Within r2SCAN, Hf2TiNbC4 (P2/m, no. 10) is found to have a volume of the unit cell of 92.72 Å³ and a number of formula units Z of 1.